- K3TbCl6 (P21/c): r²SCAN+rVV10 shifted to the HSE06 gap (remark: 4f levels left out) direct absorption onset at α = 1 μm⁻¹ 6.96 eV, calculated excess of the optical onset over the energy gap 0.02 eV, direct absorption onset at α = 10 μm⁻¹ 7.07 eV, α_dir(589 nm) 0.00 per μm, η_max of an ideal 0.5 μm thick solar cell (direct transitions only) 0.0 %
- Ba2BiFeO5 (Cmc2_1, #36): r²SCAN+U shifted to the HSE06 gap direct absorption onset at α = 1 μm⁻¹ 3.51 eV, calculated excess of the optical onset over the energy gap 0.15 eV, direct absorption onset at α = 10 μm⁻¹ 3.98 eV, α_dir(589 nm) 0.00 per μm, η_max of an ideal 0.5 μm thick solar cell (direct transitions only) 1.2 %
- K4CePr3S8 (R-3m): r²SCAN+rVV10 shifted to the HSE06 gap (remark: 4f levels left out) direct absorption onset at α = 1 μm⁻¹ 5.16 eV, calculated excess of the optical onset over the energy gap 2.30 eV, direct absorption onset at α = 10 μm⁻¹ 5.28 eV, α_dir(589 nm) 0.00 per μm, η_max of an ideal 0.5 μm thick solar cell (direct transitions only) 2.4 %
- neptunium pentafluoride (C2/c, #15): r²SCAN+rVV10 shifted to the HSE06 gap direct absorption onset at α = 1 μm⁻¹ 3.81 eV, calculated excess of the optical onset over the energy gap 0.18 eV, direct absorption onset at α = 10 μm⁻¹ 6.77 eV, α_dir(589 nm) 0.00 per μm, η_max of an ideal 0.5 μm thick solar cell (direct transitions only) 0.3 %
- NaGdTiO4 (P4/nmm, #129): r²SCAN shifted to the HSE06 gap direct absorption onset at α = 1 μm⁻¹ 4.59 eV, calculated excess of the optical onset over the energy gap 0.35 eV, direct absorption onset at α = 10 μm⁻¹ 5.67 eV, α_dir(589 nm) 0.00 per μm, η_max of an ideal 0.5 μm thick solar cell (direct transitions only) 0.0 %
- cesium cobalt trichloride (P6_3/mmc, #194): r²SCAN+U+rVV10 shifted to the HSE06 gap direct absorption onset at α = 1 μm⁻¹ 4.47 eV, calculated excess of the optical onset over the energy gap 0.12 eV, direct absorption onset at α = 10 μm⁻¹ 5.25 eV, α_dir(589 nm) 0.00 per μm, η_max of an ideal 0.5 μm thick solar cell (direct transitions only) 0.0 %
- C28H34N4 (P-1, #2): r²SCAN+rVV10 shifted to the HSE06 gap direct absorption onset at α = 1 μm⁻¹ 3.53 eV, calculated excess of the optical onset over the energy gap 0.02 eV, direct absorption onset at α = 10 μm⁻¹ 4.47 eV, α_dir(589 nm) 0.00 per μm, η_max of an ideal 0.5 μm thick solar cell (direct transitions only) 1.1 %
- Ba2InO3F (P4/nmm, #129): r²SCAN shifted to the HSE06 gap direct absorption onset at α = 1 μm⁻¹ 4.49 eV, calculated excess of the optical onset over the energy gap 0.86 eV, direct absorption onset at α = 10 μm⁻¹ 5.01 eV, α_dir(589 nm) 0.00 per μm, η_max of an ideal 0.5 μm thick solar cell (direct transitions only) 0.0 %
- Ba3Bi2(PO4)4 (C2/c, #15): r²SCAN shifted to the HSE06 gap direct absorption onset at α = 1 μm⁻¹ 5.60 eV, calculated excess of the optical onset over the energy gap 0.06 eV, direct absorption onset at α = 10 μm⁻¹ 5.77 eV, α_dir(589 nm) 0.00 per μm, η_max of an ideal 0.5 μm thick solar cell (direct transitions only) 0.0 %
- lithium lanthanum tetraphosphate (C2/c, #15): r²SCAN shifted to the HSE06 gap direct absorption onset at α = 1 μm⁻¹ 8.14 eV, calculated excess of the optical onset over the energy gap 0.01 eV, direct absorption onset at α = 10 μm⁻¹ 8.25 eV, α_dir(589 nm) 0.00 per μm, η_max of an ideal 0.5 μm thick solar cell (direct transitions only) 0.0 %
- LiSr3AuO6 (R-3c): r²SCAN shifted to the HSE06 gap direct absorption onset at α = 1 μm⁻¹ 4.00 eV, calculated excess of the optical onset over the energy gap 0.22 eV, direct absorption onset at α = 10 μm⁻¹ 4.21 eV, α_dir(589 nm) 0.00 per μm, η_max of an ideal 0.5 μm thick solar cell (direct transitions only) 0.0 %
- lanthanum selenate (R-3c, #167): r²SCAN shifted to the HSE06 gap direct absorption onset at α = 1 μm⁻¹ 6.77 eV, calculated excess of the optical onset over the energy gap 0.26 eV, direct absorption onset at α = 10 μm⁻¹ 7.29 eV, α_dir(589 nm) 0.00 per μm, η_max of an ideal 0.5 μm thick solar cell (direct transitions only) 0.0 %
- LuOAt (P4/nmm, #129): r²SCAN shifted to the HSE06 gap + SOC direct absorption onset at α = 1 μm⁻¹ 2.84 eV, calculated excess of the optical onset over the energy gap 0.12 eV, direct absorption onset at α = 10 μm⁻¹ 3.87 eV, α_dir(589 nm) 0.00 per μm, η_max of an ideal 0.5 μm thick solar cell (direct transitions only) 6.3 %
- Ba3PdAl10O20 (C2/m, #12): r²SCAN shifted to the HSE06 gap direct absorption onset at α = 1 μm⁻¹ 4.41 eV, calculated excess of the optical onset over the energy gap 0.45 eV, direct absorption onset at α = 10 μm⁻¹ 4.72 eV, α_dir(589 nm) 0.00 per μm, η_max of an ideal 0.5 μm thick solar cell (direct transitions only) 0.0 %
- C19H25NO8 (P1, #1): r²SCAN+rVV10 shifted to the HSE06 gap direct absorption onset at α = 1 μm⁻¹ 4.35 eV, calculated excess of the optical onset over the energy gap 0.01 eV, direct absorption onset at α = 10 μm⁻¹ 4.78 eV, α_dir(589 nm) 0.00 per μm, η_max of an ideal 0.5 μm thick solar cell (direct transitions only) 0.0 %
- Rb2Pb2Ti2O7 (P-3m1, #164): r²SCAN shifted to the HSE06 gap + SOC direct absorption onset at α = 1 μm⁻¹ 4.26 eV, calculated excess of the optical onset over the energy gap 0.16 eV, direct absorption onset at α = 10 μm⁻¹ 4.55 eV, α_dir(589 nm) 0.00 per μm, η_max of an ideal 0.5 μm thick solar cell (direct transitions only) 0.0 %
- Cs2NaCrF6 (R-3m, #166): r²SCAN+U shifted to the HSE06 gap direct absorption onset at α = 1 μm⁻¹ 8.32 eV, calculated excess of the optical onset over the energy gap 2.45 eV, direct absorption onset at α = 10 μm⁻¹ 8.54 eV, α_dir(589 nm) 0.00 per μm, η_max of an ideal 0.5 μm thick solar cell (direct transitions only) 0.0 %
- Li2Sn(OH)6 (P21/c): r²SCAN shifted to the HSE06 gap direct absorption onset at α = 1 μm⁻¹ 6.30 eV, calculated excess of the optical onset over the energy gap 0.38 eV, direct absorption onset at α = 10 μm⁻¹ 6.90 eV, α_dir(589 nm) 0.00 per μm, η_max of an ideal 0.5 μm thick solar cell (direct transitions only) 0.0 %
- C8H20AgBiI5N (P-1, #2): r²SCAN+rVV10 shifted to the HSE06 gap direct absorption onset at α = 1 μm⁻¹ 3.54 eV, calculated excess of the optical onset over the energy gap 0.05 eV, direct absorption onset at α = 10 μm⁻¹ 3.63 eV, α_dir(589 nm) 0.00 per μm, η_max of an ideal 0.5 μm thick solar cell (direct transitions only) 1.1 %
- In2USnO8 (Cmmm, #65): r²SCAN shifted to the HSE06 gap direct absorption onset at α = 1 μm⁻¹ 3.70 eV, calculated excess of the optical onset over the energy gap 0.12 eV, direct absorption onset at α = 10 μm⁻¹ 4.38 eV, α_dir(589 nm) 0.00 per μm, η_max of an ideal 0.5 μm thick solar cell (direct transitions only) 0.5 %
- K3LiRhO4 (C2/c, #15): r²SCAN shifted to the HSE06 gap direct absorption onset at α = 1 μm⁻¹ 2.86 eV, calculated excess of the optical onset over the energy gap 0.08 eV, direct absorption onset at α = 10 μm⁻¹ 3.08 eV, α_dir(589 nm) 0.00 per μm, η_max of an ideal 0.5 μm thick solar cell (direct transitions only) 5.0 %
- Cs3Tb3NpS8 (R-3m, #166): r²SCAN+rVV10 shifted to the HSE06 gap (remark: 4f levels left out) direct absorption onset at α = 1 μm⁻¹ 3.30 eV, calculated excess of the optical onset over the energy gap 0.39 eV, direct absorption onset at α = 10 μm⁻¹ 4.22 eV, α_dir(589 nm) 0.00 per μm, η_max of an ideal 0.5 μm thick solar cell (direct transitions only) 1.3 %
- silica (Ibam, #72): r²SCAN shifted to the HSE06 gap direct absorption onset at α = 1 μm⁻¹ 9.21 eV, calculated excess of the optical onset over the energy gap 1.58 eV, direct absorption onset at α = 10 μm⁻¹ 9.61 eV, α_dir(589 nm) 0.00 per μm, η_max of an ideal 0.5 μm thick solar cell (direct transitions only) 0.0 %
- K4CaUSi4O14 (P-4n2, #118): r²SCAN shifted to the HSE06 gap direct absorption onset at α = 1 μm⁻¹ 4.50 eV, calculated excess of the optical onset over the energy gap 0.38 eV, direct absorption onset at α = 10 μm⁻¹ 4.86 eV, α_dir(589 nm) 0.00 per μm, η_max of an ideal 0.5 μm thick solar cell (direct transitions only) 0.0 %